DFT results

| crystal | symmetry | functional | result |
|---|---|---|---|
| Mo$_{2}$Ta$_{3}$C$_{5}$ | Immm | DFT (r2SCAN) | cell volume V (20 atoms) 216.5 Å³ |
| U3Cu4Ge4 | Immm | DFT (r2SCAN) | cell volume V 398.0 Å³; number of formula units Z 2 |
| GeBiGaSe4 | I-4m2 | DFT (LDA) | cell volume V (14 atoms) 331.0 Å³; volume per atom 23.64 Å³ |
| PaCs$_{5}$F$_{9}$ | Cmc2$_{1}$ | DFT (r2SCAN) | cell volume V (Z = 4) 1381 Å³ |
| PtSe | P4$_{2}$/m | DFT (r2SCAN) | cell volume V (Z = 8) 317.6 Å³; volume per atom 19.85 Å³ |
| SnAu$_{2}$Pd$_{2}$ | P3m1 | DFT (r2SCAN) | cell volume V 94.49 Å³; number of atoms in the cell 5; volume per atom 18.90 Å³ |
| NaCsS | P-6m2 | SCAN | cell volume V 96.64 Å³; number of atoms in the cell 3 |
| Mo$_{10}$TiTa | P-1 | PET-MAD-S 1.6 (machine-learned potential) | cell volume V 190.7 Å³; number of formula units Z 1 |
| Rh$_{2}$Ge | Pnma | DFT (r2SCAN) | cell volume V (12 atoms) 166.9 Å³ |
| Pb4SiGe5 | Cm | BEEF-vdW | cell volume V 626.9 Å³; number of formula units Z 2; volume per atom 31.35 Å³ |
| SnVZr | P4/nmm | PET-OMAD-S (machine-learned potential) | cell volume V (Z = 2) 114.1 Å³ |
| AlSe2 | C2/m | optPBE-vdW | cell volume V 281.7 Å³; number of atoms in the cell 12 |